r2SCAN+rVV10 with HSE06 band edges predicts that a Te antisite on the Ge site in ordered GeTe$_{0.5}$Se$_{0.5}$ (R3m, No. 160) (crystallographic site 3a located at 0, 0, 0.17) (remark: further charges may be stable) has a zero phonon line (hole capture at charge -1) of 0.28 eV, a relaxation energy (hole capture at charge -1) of 0.30 eV, a mean phonon energy (hole capture at charge -1) of 11 meV, a lower bound on the Huang Rhys factor (hole capture at charge -1) of 27.0 and a classical barrier to nonradiative capture (hole capture at charge -1) of 0.00 eV.

r2SCAN+rVV10 with HSE06 band edges gives Li at the Mg position in ordered Mg$_{0.75}$Cd$_{0.25}$Te (P-43m, No. 215) a zero phonon line (electron capture at charge 0) of 2.18 eV, a relaxation energy (electron capture at charge 0) of 0.55 eV, a mean phonon energy (electron capture at charge 0) of 22 meV, a lower bound on the Huang Rhys factor (electron capture at charge 0) of 25.5, a classical barrier to nonradiative capture (electron capture at charge 0) of 1.21 eV and an emission peak if radiative (electron capture at charge 0) of 1.63 eV.